Calculated properties

Zr3NbMoMnGe3 (No. 71) by DFT (r2SCAN) => maximum local magnetic moment 3.64 Bohr magnetons, Js 0.01 T, magnitude of the spin polarisation of the Fermi-level density of states 13 %, magnetic energy difference ΔE = E_other − EFM (lowest-energy other order) -81 meV per magnetic atom
Sr3Y2Si3 (No. 15) by DFT (r2SCAN) (remark: the magnetic order is undecided) => maximum local magnetic moment 0.03 Bohr magnetons, Js 0.00 T, magnitude of the spin polarisation of the Fermi-level density of states 4 %